Calculated properties

When Zn₈CuIr₂ (Immm) is calculated with DFT (r2SCAN), the EFG tensor eigenvalue Vzz for Cu is -2.38 ×10²¹ V/m², the Cu quadrupolar asymmetry parameter ηQ is 0.80, the absolute value of eQV_zz/h at the copper nucleus is 12.7 MHz and the highest Cu NQR frequency is 6.98 MHz.

When AgCuZr₆ (I4/mmm) is calculated with DFT (r2SCAN), the EFG tensor eigenvalue Vzz for Cu is -3.14 ×10²¹ V/m², the Cu quadrupolar asymmetry parameter ηQ is 0.00, the absolute value of eQV_zz/h at the copper nucleus is 16.7 MHz, the highest Cu NQR frequency is 8.34 MHz, the EFG tensor eigenvalue Vzz for Ag is -4.17 ×10²¹ V/m² and the Ag quadrupolar asymmetry parameter ηQ is 0.00.